crystal & space group & functional & result \\
\hline
orthorhombic CdClO₃V & Pnma, orthorhombic & DFT (r2SCAN) & DOS effective mass m_d* of the conduction band 15 m0; effective density of states for electrons at T = 300 K 1.4e+21 cm⁻³; energy offset of the second conduction band from the first 0.00 eV; hole effective mass m_p* 5.5 m0; m_h* (DOS) 12 m0; N_V (300 K) 1e+21 cm⁻³ \\
cubic Fr₂I₆LiPu & Fm3̄m, cubic & r2SCAN+rVV10 & DOS effective mass m_d* of the conduction band 8.8 m0; effective density of states for electrons at T = 300 K 6.6e+20 cm⁻³; energy difference from the first conduction band to the next with the same spin 0.00 eV; m_h* (DOS) 20 m0; N_V (300 K) 2.2e+21 cm⁻³; VB1–VB2 splitting in the spin channel of the VBM 0.20 eV \\
monoclinic K₂Cu₅(OH)₄Cl₈·2H₂O & Pc, monoclinic & DFT (r2SCAN) & DOS effective mass m_d* of the conduction band 5.6 m0; effective density of states for electrons at T = 300 K 3.4e+20 cm⁻³; energy difference from the first conduction band to the next with the same spin 0.00 eV; E_CBM(opposite spin) − E_CBM 0.19 eV; hole effective mass m_p* 8.4 m0; m_h* (DOS) 4.9 m0 \\
monoclinic BF₄HgIn & C2/m, monoclinic & r2SCAN+rVV10 & DOS effective mass m_d* of the conduction band 1.5 m0; effective density of states for electrons at T = 300 K 4.6e+19 cm⁻³; energy offset of the second conduction band from the first 0.17 eV; hole effective mass m_p* 0.37 m0; m_h* (DOS) 1.2 m0; N_V (300 K) 3.3e+19 cm⁻³ \\
tetragonal Ga₂I₃In & I4/mmm, tetragonal & r2SCAN+rVV10 & DOS effective mass m_d* of the conduction band 0.76 m0; effective density of states for electrons at T = 300 K 1.7e+19 cm⁻³; energy offset of the second conduction band from the first 0.26 eV; hole effective mass m_p* 0.26 m0; m_h* (DOS) 0.66 m0; N_V (300 K) 1.4e+19 cm⁻³ \\
rhombohedral Cl₂₀Cs₃MnZr₇ & R3̄c, rhombohedral & r2SCAN+rVV10 & DOS effective mass m_d* of the conduction band 18 m0; effective density of states for electrons at T = 300 K 1.9e+21 cm⁻³; energy offset of the second conduction band from the first 0.00 eV; hole effective mass m_p* 3.0 m0; m_h* (DOS) 4.6 m0; N_V (300 K) 2.5e+20 cm⁻³ \\
trigonal AgAlCaF₆ & P3̄1c, trigonal & DFT (r2SCAN) & DOS effective mass m_d* of the conduction band 0.62 m0; effective density of states for electrons at T = 300 K 1.2e+19 cm⁻³; energy offset of the second conduction band from the first 1.35 eV; hole effective mass m_p* 8.0 m0; m_h* (DOS) 27 m0; N_V (300 K) 3.5e+21 cm⁻³ \\
trigonal In₂Mg₂S₄Se & P3̄m1, trigonal & r2SCAN+rVV10 & DOS effective mass m_d* of the conduction band 0.21 m0; effective density of states for electrons at T = 300 K 2.3e+18 cm⁻³; energy offset of the second conduction band from the first 0.68 eV; hole effective mass m_p* 1.6 m0; m_h* (DOS) 3.3 m0; N_V (300 K) 1.5e+20 cm⁻³ \\
C16H28CoN10O10 & P-1 & r2SCAN+rVV10 & DOS effective mass m_d* of the conduction band 16 m0; effective density of states for electrons at T = 300 K 1.6e+21 cm⁻³; energy difference from the first conduction band to the next with the same spin 0.81 eV; E_CBM(opposite spin) − E_CBM 0.82 eV; m_h* (DOS) 15 m0; N_V (300 K) 1.5e+21 cm⁻³ \\
monoclinic silyl fluoride (SiH₃F) & P2₁/c, monoclinic & r2SCAN+rVV10 & DOS effective mass m_d* of the conduction band 1.4 m0; effective density of states for electrons at T = 300 K 4.1e+19 cm⁻³; energy offset of the second conduction band from the first 0.58 eV; hole effective mass m_p* 4.9 m0; m_h* (DOS) 5.9 m0; N_V (300 K) 3.6e+20 cm⁻³ \\
triclinic C₁₃H₃BBr₆F₂N₂S & P1̄, triclinic & r2SCAN+rVV10 & DOS effective mass m_d* of the conduction band 7.0 m0; effective density of states for electrons at T = 300 K 4.6e+20 cm⁻³; energy offset of the second conduction band from the first 0.09 eV; hole effective mass m_p* 4.1 m0; m_h* (DOS) 5.7 m0; N_V (300 K) 3.5e+20 cm⁻³ \\
trigonal BiO₆PbSb & P3̄1c, trigonal & DFT (r2SCAN) & DOS effective mass m_d* of the conduction band 0.48 m0; effective density of states for electrons at T = 300 K 8.4e+18 cm⁻³; energy offset of the second conduction band from the first 0.80 eV; hole effective mass m_p* 0.72 m0; m_h* (DOS) 1.1 m0; N_V (300 K) 2.9e+19 cm⁻³ \\
Na2PHS4 & Pmn21 & r2SCAN+rVV10 & DOS effective mass m_d* of the conduction band 1.4 m0; effective density of states for electrons at T = 300 K 4.2e+19 cm⁻³; energy offset of the second conduction band from the first 0.00 eV; hole effective mass m_p* 1.6 m0; m_h* (DOS) 3.3 m0; N_V (300 K) 1.5e+20 cm⁻³ \\
tetragonal Cl₃Fr₂K₅O₂ & I4/mmm, tetragonal & r2SCAN+rVV10 & DOS effective mass m_d* of the conduction band 0.41 m0; effective density of states for electrons at T = 300 K 6.7e+18 cm⁻³; energy offset of the second conduction band from the first 0.72 eV; hole effective mass m_p* 2.1 m0; m_h* (DOS) 5.3 m0; N_V (300 K) 3.1e+20 cm⁻³ \\
tetragonal AsF₅Fr₂O & I4mm, tetragonal & DFT (r2SCAN) & DOS effective mass m_d* of the conduction band 0.67 m0; effective density of states for electrons at T = 300 K 1.4e+19 cm⁻³; energy offset of the second conduction band from the first 2.83 eV; hole effective mass m_p* 3.5 m0; m_h* (DOS) 11 m0; N_V (300 K) 8.7e+20 cm⁻³ \\
rhombohedral Mg₂O₁₄Sb₃Y₃ & R3̄m, rhombohedral & DFT (r2SCAN) & DOS effective mass m_d* of the conduction band 0.42 m0; effective density of states for electrons at T = 300 K 6.8e+18 cm⁻³; energy offset of the second conduction band from the first 1.63 eV; hole effective mass m_p* 2.1 m0; m_h* (DOS) 7.8 m0; N_V (300 K) 5.4e+20 cm⁻³ \\
monoclinic HgK₂S₄Si & C2, monoclinic & r2SCAN+rVV10 & DOS effective mass m_d* of the conduction band 0.90 m0; effective density of states for electrons at T = 300 K 2.1e+19 cm⁻³; energy offset of the second conduction band from the first 1.45 eV; hole effective mass m_p* 1.6 m0; m_h* (DOS) 1.7 m0; N_V (300 K) 5.3e+19 cm⁻³ \\
orthorhombic Ga₂MnO₈Po & Cmmm, orthorhombic & DFT (r2SCAN) & DOS effective mass m_d* of the conduction band 0.35 m0; effective density of states for electrons at T = 300 K 5.3e+18 cm⁻³; energy difference from the first conduction band to the next with the same spin 1.52 eV; hole effective mass m_p* 3.5 m0; m_h* (DOS) 3.9 m0; N_V (300 K) 1.9e+20 cm⁻³ \\
trigonal Ac₃Ga₂O₉Rh & P3̄m1, trigonal & DFT (r2SCAN) & DOS effective mass m_d* of the conduction band 1.4 m0; effective density of states for electrons at T = 300 K 4.3e+19 cm⁻³; energy offset of the second conduction band from the first 1.10 eV; hole effective mass m_p* 4.1 m0; m_h* (DOS) 12 m0; N_V (300 K) 1e+21 cm⁻³ \\
rhombohedral Ba₃CaIrO₆ & R3̄c, rhombohedral & DFT (r2SCAN) & DOS effective mass m_d* of the conduction band 4.1 m0; effective density of states for electrons at T = 300 K 2.1e+20 cm⁻³; energy difference from the first conduction band to the next with the same spin 0.00 eV; E_CBM(opposite spin) − E_CBM 2.33 eV; hole effective mass m_p* 3.7 m0; m_h* (DOS) 4.3 m0 \\
triclinic Cl₄Np₂O₅ & P1̄, triclinic & r2SCAN+rVV10 & DOS effective mass m_d* of the conduction band 42 m0; effective density of states for electrons at T = 300 K 6.7e+21 cm⁻³; energy offset of the second conduction band from the first 0.00 eV; hole effective mass m_p* 5.5 m0; m_h* (DOS) 7.4 m0; N_V (300 K) 5e+20 cm⁻³ \\
Ca3Fe6Sn2O16 & Pm & r2SCAN+U & DOS effective mass m_d* of the conduction band 3.8 m0; effective density of states for electrons at T = 300 K 1.8e+20 cm⁻³; energy difference from the first conduction band to the next with the same spin 0.11 eV; E_CBM(opposite spin) − E_CBM 0.16 eV; hole effective mass m_p* 2.4 m0; m_h* (DOS) 3.5 m0 \\
EuTa2O6 & Pnma & DFT (r2SCAN) & DOS effective mass m_d* of the conduction band 4.1 m0; effective density of states for electrons at T = 300 K 2.1e+20 cm⁻³; energy difference from the first conduction band to the next with the same spin 0.00 eV; hole effective mass m_p* 25 m0; m_h* (DOS) 26 m0; N_V (300 K) 3.3e+21 cm⁻³ \\
rhombohedral Be₂Cl₈PuRb & R3̄, rhombohedral & r2SCAN+rVV10 & DOS effective mass m_d* of the conduction band 13 m0; effective density of states for electrons at T = 300 K 1.2e+21 cm⁻³; energy difference from the first conduction band to the next with the same spin 0.00 eV; E_CBM(opposite spin) − E_CBM 1.65 eV; m_h* (DOS) 17 m0; N_V (300 K) 1.8e+21 cm⁻³ \\
triclinic C₁₈H₁₄FNO₃S & P1̄, triclinic & r2SCAN+rVV10 & DOS effective mass m_d* of the conduction band 5.6 m0; effective density of states for electrons at T = 300 K 3.3e+20 cm⁻³; energy offset of the second conduction band from the first 0.26 eV; hole effective mass m_p* 17 m0; m_h* (DOS) 8.0 m0; N_V (300 K) 5.7e+20 cm⁻³ \\
monoclinic FeRb₃Se₄ & C2, monoclinic & r2SCAN+rVV10 & DOS effective mass m_d* of the conduction band 12 m0; effective density of states for electrons at T = 300 K 1.1e+21 cm⁻³; energy difference from the first conduction band to the next with the same spin 0.00 eV; hole effective mass m_p* 2.3 m0; m_h* (DOS) 2.4 m0; N_V (300 K) 9.1e+19 cm⁻³ \\
monoclinic BiGaIn₂Se₆ & C2/c, monoclinic & r2SCAN+rVV10 & DOS effective mass m_d* of the conduction band 0.83 m0; effective density of states for electrons at T = 300 K 1.9e+19 cm⁻³; energy offset of the second conduction band from the first 0.23 eV; hole effective mass m_p* 1.6 m0; m_h* (DOS) 3.3 m0; N_V (300 K) 1.5e+20 cm⁻³ \\
triclinic As₂₅Ga₂₇N₂ & P1, triclinic & DFT (r2SCAN) & DOS effective mass m_d* of the conduction band 0.054 m0; effective density of states for electrons at T = 300 K 3.1e+17 cm⁻³; energy offset of the second conduction band from the first 1.08 eV; hole effective mass m_p* 0.34 m0; m_h* (DOS) 0.59 m0; N_V (300 K) 1.1e+19 cm⁻³ \\
monoclinic As₂FeRuTa₂ & Pm, monoclinic & DFT (r2SCAN) & DOS effective mass m_d* of the conduction band 0.66 m0; effective density of states for electrons at T = 300 K 1.4e+19 cm⁻³; energy offset of the second conduction band from the first 0.00 eV; hole effective mass m_p* 0.89 m0; m_h* (DOS) 1.2 m0; N_V (300 K) 3.2e+19 cm⁻³ \\
orthorhombic GaLiRb₂Sb₂ & Ibam, orthorhombic & r2SCAN+rVV10 & DOS effective mass m_d* of the conduction band 2.5 m0; effective density of states for electrons at T = 300 K 9.7e+19 cm⁻³; energy offset of the second conduction band from the first 0.00 eV; hole effective mass m_p* 0.67 m0; m_h* (DOS) 1.1 m0; N_V (300 K) 3.1e+19 cm⁻³ \\
triclinic C₁₂H₁₂Br₂N₂Zn & P1̄, triclinic & r2SCAN+rVV10 & DOS effective mass m_d* of the conduction band 5.1 m0; effective density of states for electrons at T = 300 K 2.9e+20 cm⁻³; energy offset of the second conduction band from the first 0.01 eV; hole effective mass m_p* 22 m0; m_h* (DOS) 14 m0; N_V (300 K) 1.4e+21 cm⁻³ \\
monoclinic Ce₅Nb₂O₁₂ & C2/m, monoclinic & r2SCAN+U & DOS effective mass m_d* of the conduction band 4.2 m0; effective density of states for electrons at T = 300 K 2.2e+20 cm⁻³; energy difference from the first conduction band to the next with the same spin 0.37 eV; m_h* (DOS) 25 m0; N_V (300 K) 3.2e+21 cm⁻³; VB1–VB2 splitting in the spin channel of the VBM 0.00 eV \\